compound	space group	system	method	remark	result
Ca3Si3O8(OH)2	P-1	hole transport	r2SCAN with spin–orbit coupling	The holes are so heavy that they may hop rather than move in bands, which the calculation assumes	peak thermoelectric power factor per relaxation time at 300 K 4.2 ×10¹⁰ W/(m K² s); peak thermoelectric power factor per relaxation time at 600 K 4.1 ×10¹⁰ W/(m K² s)
Ba3Si6O12N2	P-3	electron carriers	r2SCAN with spin–orbit coupling	-	peak thermoelectric power factor per relaxation time at 300 K 2.9 ×10¹⁰ W/(m K² s); peak thermoelectric power factor per relaxation time at 600 K 7.8 ×10¹⁰ W/(m K² s); peak thermoelectric power factor per relaxation time at 900 K 13 ×10¹⁰ W/(m K² s)
Sr3TeS2	P-3m1	electron carriers	r2SCAN with spin–orbit coupling	-	peak thermoelectric power factor per relaxation time at 300 K 10 ×10¹⁰ W/(m K² s); peak thermoelectric power factor per relaxation time at 600 K 29 ×10¹⁰ W/(m K² s); peak thermoelectric power factor per relaxation time at 900 K 50 ×10¹⁰ W/(m K² s)
HfTi2Pt4Sb4	I-42m	holes	r2SCAN with spin–orbit coupling	The undoped crystal's own electrons and holes change the coefficient by 10 μV/K or more up to 10¹⁹ per cm³ at 900 K, and the second set's often at heavier doping and lower temperature too. Those values hang on the gap, and on giving electrons and holes the same relaxation time. HSE06 gives these bands a gap of 1.36 eV	maximum power factor divided by relaxation time at 300 K with a Seebeck coefficient magnitude of at least 100 μV/K 15 ×10¹⁰ W/(m K² s)
As2TeSe2	R-3m	electron carriers	HSE06 with spin–orbit coupling	-	maximum power factor divided by relaxation time at 300 K with a Seebeck coefficient magnitude of at least 100 μV/K 7.3 ×10¹⁰ W/(m K² s); maximum power factor divided by relaxation time at 600 K with a Seebeck coefficient magnitude of at least 100 μV/K 44 ×10¹⁰ W/(m K² s)
C2H5KN3O3PS2	P-1	electrons	HSE06 with spin–orbit coupling	The electrons are so heavy that they may hop rather than move in bands, which the calculation assumes	peak thermoelectric power factor per relaxation time at 300 K 4.7 ×10¹⁰ W/(m K² s); peak thermoelectric power factor per relaxation time at 600 K 5.6 ×10¹⁰ W/(m K² s); peak thermoelectric power factor per relaxation time at 900 K 5.5 ×10¹⁰ W/(m K² s)
Rb2U2O7	P21/c	holes	r2SCAN with spin–orbit coupling	-	peak thermoelectric power factor per relaxation time at 300 K 6.5 ×10¹⁰ W/(m K² s); peak thermoelectric power factor per relaxation time at 600 K 12 ×10¹⁰ W/(m K² s); peak thermoelectric power factor per relaxation time at 900 K 15 ×10¹⁰ W/(m K² s)
Sr2AgCuSe2F2	P-4m2	electrons	HSE06 with spin–orbit coupling	-	peak thermoelectric power factor per relaxation time at 300 K 2.2 ×10¹⁰ W/(m K² s); peak thermoelectric power factor per relaxation time at 600 K 5.9 ×10¹⁰ W/(m K² s); peak thermoelectric power factor per relaxation time at 900 K 10 ×10¹⁰ W/(m K² s)